Computed values

* BaP2 (No. 14): HSE06 calculated band gap 1.12 eV
* Sn6Ru4Sr (No. 121): r²SCAN shear modulus 58.4 GPa, Young's modulus 150 GPa, Poisson ratio 0.29, density 8.43 g/cm³, hydrostatic bulk modulus 118 GPa, universal anisotropy index 0.12
* Fe3Sb (Fm-3m): r²SCAN plasma frequency 5.68 eV, rms Fermi velocity 4.83 ×10⁵ m/s, resistivity times mean free path 9.16 ×10⁻¹⁶ Ω m², spin polarisation of current 63 %
* HfNbAl6 (P4/mmm): r²SCAN elastic constant (C11) 237 GPa, elastic constant (C12) 96.5 GPa, elastic constant (C13) 49.5 GPa, elastic constant (C33) 259 GPa, elastic constant (C44) 111 GPa, elastic constant (C66) 146 GPa
* BiLaS3 (No. 11), holes: r2SCAN with spin–orbit coupling (remark: The undoped crystal's own electrons and holes change the coefficient by 10 μV/K or more up to 10¹⁸ per cm³ at 900 K, and the second set's often at heavier doping and lower temperature too. Those values hang on the gap, and on giving electrons and holes the same relaxation time. r2SCAN usually makes a gap too narrow. HSE06 gives these bands a gap of 1.32 eV) highest power factor over relaxation time (300 K) 10 ×10¹⁰ W/(m K² s), highest power factor over relaxation time (600 K) 18 ×10¹⁰ W/(m K² s), highest power factor over relaxation time (900 K) 23 ×10¹⁰ W/(m K² s)
* In2HgNa2Br6 (No. 12): r2SCAN+rVV10 shifted to the HSE06 gap refractive index at long wavelengths 1.96, electronic permittivity 3.86, refractive index at 589 nm 2.07, birefringence at long wavelengths 0.040, birefringence at 589 nm 0.078, onset of direct absorption at 1 per μm 2.98 eV
* Ti4SbN2S (No. 187): PBEsol lowest optical phonon at the zone centre (negative if imaginary) 105.2 cm⁻¹, resistivity from phonons at 300 K (in the basal plane) 25.50 μΩ cm, resistivity from phonons at 300 K (along c) 36.67 μΩ cm, electron-phonon coupling constant λ 0.447, electrons' mean free path at 300 K 4.761 nm
* Sr3CoC3N3 (No. 176), N vacancy defect (VN), in the growth that favours it most: r2SCAN with HSE06 band edges formation energy with Fermi level at valence band top (charge +1) 0.91 eV, formation energy with Fermi level at valence band top (charge 0) 1.50 eV, formation energy with Fermi level at valence band top (charge -1) 2.75 eV, formation energy with Fermi level at valence band top (charge -2) 4.39 eV
* CaIrIn4 (Pmma): r²SCAN shear modulus 40.0 GPa, Young's modulus 101 GPa, Poisson ratio 0.27, density 8.26 g/cm³, hydrostatic bulk modulus 72.5 GPa, universal anisotropy index 0.18
* Ni3CoTe8 (R-3m), (01-12) surface: the study of adsorption in HSE06+D4 (starting from r2SCAN's structures) adsorption energy of Cl by HSE06+D4 -0.34 eV
* ZrS2/MoxW1−xTe2 (x = 0.75) vdW heterojunction: r2SCAN+rVV10 with HSE06 band edges (remark: unreliable, as it has next to no gap) electron barrier from the lower sheet into the upper -1.166 eV
* Rh2BaP2 (No. 139): r²SCAN bulk modulus 94 GPa
* Sr2AgGa3Al4 (P-4m2): r²SCAN electrons per atom (filled shells, Al 3p) 2.3, band centre from the Fermi level (filled shells, Al 3p) -3.16 eV
* Pt2S3 (R-3m): r2SCAN+rVV10 shear modulus 39.3 GPa, Young's modulus 96.6 GPa, Poisson ratio 0.23, density 8.99 g/cm³, hydrostatic bulk modulus 40.2 GPa, universal anisotropy index 3.4
* film of tetragonal TlAlF4(001) on monoclinic TaON(100): r2SCAN+rVV10 work of separation 0.372 J/m², shortest distance across 2.80 Å, interface dipole -0.820 eV
* Al3ZnPd4La2 (No. 21), neutral Zn antisite on the Al site (ZnAl) (4-fold site), 30-atom cell: PBEsol density of states within about 0.4 eV of the Fermi level 0.701 states/eV per atom
* potassium hexachlorotantalate(IV) (No. 225): r2SCAN+rVV10 cohesive energy with spin-orbit coupling 3.89 eV/atom
* BiSrPbSbO6 (No. 216): PBEsol (remark: without LO-TO splitting) highest zone-center phonon 733 cm⁻¹
* In3AsP2 (No. 9): r2SCAN+rVV10 and r2SCAN electron Frohlich coupling 0.092, electron polaron binding 3.5 meV, electron polaron mass 0.055 m_e, hole Frohlich coupling 0.264, hole polaron binding 10 meV, hole polaron mass 0.45 m_e
* Ba2BN2F (No. 62), substitutional C on the N site (CN), site 4c at 0.31 0.25 0.74, in the growth that favours it most: r2SCAN with HSE06 band edges formation energy with Fermi level at valence band top (charge 0) 1.59 eV, formation energy with Fermi level at valence band top (charge -1) 3.26 eV
* YSc2Sb (Cmcm): r2SCAN+rVV10 bulk modulus 67 GPa
* corundum (alumina), Cl-C pair (ClO–CAl): r²SCAN (remark: C_Al–Cl_O can rearrange into a lower defect) binding energy (positive if they attract) (C_Al(+1) + Cl_O(+1) → C_Al–Cl_O(+2)) 0.76 eV, binding energy (positive if they attract) (C_Al(0) + Cl_O(+1) → C_Al–Cl_O(+1)) 1.46 eV, binding energy (positive if they attract) (C_Al(-1) + Cl_O(+1) → C_Al–Cl_O(0)) 1.91 eV
* HgCaO2 (No. 166): HSE06 magnetic moment 0.00 μB per atom
* cubic calcium fluoride, O-La pair (OF–LaCa): HSE06 (remark: the host may rearrange around La_Ca–O_F(+2)) net spin moment (charge +2) 0 μB
* Co2Pt2NiAl (P4mm): TPSS (remark: doubtful: it includes the strain energy of another functional's geometry) formation energy -0.23 eV per atom
* CeLa3Na4Se8 (No. 166): r2SCAN+rVV10 calculated band gap 0.97 eV
* ytterbium stannate pyrochlore: r2SCAN and HSE06 static dielectric constant 15.8
* AgScSnS4 (Imma), (011) surface, ending in half a plane of Sn over Ag, from the bulk band edges: r²SCAN surface electron affinity 5.39 eV
* Ba2MnPuS5 (Cmc21): HSE06 calculated least direct gap 1.31 eV
* IrSi on AlGaSb2(001): r2SCAN with HSE06 band edges (remark: this method failed a lab check: a barrier's change between two contacts on one III–V crystal; this method failed a lab check: a barrier's change between two nitrides or other such compounds on Si or Ge) electron barrier 0.35 eV, hole barrier 0.50 eV
* VP2S6 (No. 1): r2SCAN+rVV10 (remark: without LO-TO splitting) highest zone-center phonon 587 cm⁻¹
* neptunium dodecaboride (No. 225): r²SCAN volume 8.1 Å³ per atom